compound & space group & functional & energy of the lowest bright exciton [eV] & refractive index at 589 nm with excitons \\
\hline
Ni2GeO6 & C2/m & G0W0+BSE & 3.076 & 2.835 \\